Calculated properties

Task: estimate the DFT-r2SCAN result for hexagonal Ni2AsTe [#187].
Answer: unscreened plasma energy of free electrons 5.72 eV, least unscreened plasma energy over polarisations 5.61 eV, lowest plasmon 19.77 eV, plasmonic quality −ε1/ε2 at 633 nm 0.73, sunlight absorbed by an opaque piece 31 % and daylight through a 10 nm film 31 %

Task: estimate the WC result for Cu3Au-type Pt3Pb (remark: without LO-TO splitting).
Answer: highest zone-center phonon frequency 156 cm-1

Task: estimate the r2SCAN+rVV10 result for SnSO4 [P-1].
Answer: electrons per atom (filled shells, O 2p) 4.9 and band centre from the valence band top (filled shells, O 2p) -4.27 eV

Q: What does DFT-r2SCAN give for KCuP2O6 [C2/c]?
A: The electron density of states mass is 0.67 m_e, the effective density of conduction states at 300 K is 1.4e+19 per cm³, the distance to the next conduction band is 1.51 eV, the hole density of states mass is 32 m_e, the effective density of valence states at 300 K is 4.6e+21 per cm³ and the distance to the next valence band is 0.00 eV.

Task: estimate the r2SCAN with HSE06 band edges result for a missing tantalum atom in tetragonal aluminum tantalate (AlTaO4) [#109] (remark: further charges may be stable).
Answer: transition level above valence band (0/-1) 1.28 eV, transition level below conduction band (0/-1) 3.00 eV, transition level above valence band (-1/-2) 1.56 eV and transition level below conduction band (-1/-2) 2.72 eV

Q: What does r2SCAN+U give for Sr2BiPuO6 [C2/m]?
A: The mean Bader charge (Sr) is 1.63 e, the mean Bader charge (Bi) is 1.96 e, the mean Bader charge (Pu) is 2.54 e and the mean Bader charge (O) is -1.29 e.

Q: What does r2SCAN+rVV10 give for tetragonal In15GaBi4 [#123]?
A: The formation energy is 0.0 eV/atom.

Task: estimate the r2SCAN+U result for triclinic MnAlO3 [#2].
Answer: electrons per atom (filled shells, Mn 3d) 4.9, band centre from the valence band top (filled shells, Mn 3d) -3.66 eV, electrons per atom (filled shells, Al 3p) 0.6, band centre from the valence band top (filled shells, Al 3p) -4.78 eV, electrons per atom (filled shells, O 2p) 5.1 and band centre from the valence band top (filled shells, O 2p) -3.60 eV

Task: estimate the r2SCAN+rVV10 result for monoclinic C18H16 [#15].
Answer: hole mass (along b) 2.4 m_e and hole mass (at 2° from a) 35 m_e

Task: estimate the DFT-r2SCAN result for tetragonal CoPd6Zn [#123].
Answer: mean interband ε2 from 800 to 2500 nm 43

Q: What does r2SCAN+rVV10 give for amorphous Si32Ge29Se39 (remark: a learned potential made the glass)?
A: The density is 4.036 g/cm³, the Young's modulus is 49.724 GPa, the mean coordination is 3.213, the mean bond length is 2.392 Å and the formation energy is -0.105 eV/atom.

Task: estimate the r2SCAN+U result for FeVF6 [R-3] (at 300 K).
Answer: lattice thermal conductivity within one 100 nm grain (a) 5.5 W/(m K), lattice thermal conductivity within one 100 nm grain (b) 5.5 W/(m K) and lattice thermal conductivity within one 100 nm grain (c) 7.5 W/(m K)

Q: What does r2SCAN+D3(BJ)-ATM give for a neutral missing oxygen atom in monoclinic La3GaO [#12] (30-site supercell, all Δμ = 0 relative to the elemental phases) (remark: doubtful: it includes the strain energy of another functional's geometry)?
A: The formation energy is 6.4 eV.

Task: estimate the r2SCAN+SOC result for PbSiC [Cm].
Answer: calculated band gap 0.0 eV

Q: What does HSE06+SOC give for tetragonal Hg2SnSiP4 [#82]?
A: The undoped conductivity over relaxation time (900 K) is 0.0042 ×10¹⁸ per Ω m s.

Task: estimate the r2SCAN+U result for triclinic NiVF6 [#2] (remark: without LO-TO splitting).
Answer: highest zone-center phonon frequency 648 cm-1

Task: estimate the r2SCAN+SOC result for tetragonal Ti3CrIr2 [#123].
Answer: magnetic anisotropy constant -0.76 MJ/m³ and magnetic anisotropy energy -0.41 meV per magnetic atom

Task: estimate the optB88-vdW result for tetragonal YSi3 [#139] (remark: doubtful: it includes the strain energy of another functional's geometry).
Answer: formation energy -0.3 eV/atom

Task: estimate the DFT-r2SCAN result for Y2NiGe [P21/m].
Answer: shear modulus 44 GPa and Young's modulus 113 GPa

Q: What does DFT-r2SCAN give for Ca2Sn [Pnma]?
A: The volume is 32 Å³/atom.

Q: What does r2SCAN+U+rVV10 give for rhombohedral Ca2MnI6 [#148]?
A: The mean electron effective mass is 1.60 m_e.

Task: estimate the HSE06+SOC result for mobile holes (h⁺) in triclinic ZnIn2SeS3 [#1].
Answer: Seebeck coefficient at 300 K (doping 1e+18 per cm³) 477 μV/K, Seebeck coefficient at 300 K (doping 1e+19 per cm³) 286 μV/K, Seebeck coefficient at 300 K (doping 1e+20 per cm³) 132 μV/K and Seebeck coefficient at 300 K (doping 1e+21 per cm³) 62 μV/K

Task: estimate the DFT-r2SCAN result for trigonal Hf2NbC3 [#164].
Answer: rms displacement along one axis at 298 K (Hf) 0.047 Å, rms displacement along one axis at 298 K (Nb) 0.055 Å and rms displacement along one axis at 298 K (C) 0.058 Å

Task: estimate the DFT-r2SCAN result for hexagonal CaGaGe (10-10) [#194] (terminated by a half layer of Ca, with GaGe beneath).
Answer: work function 3.2 eV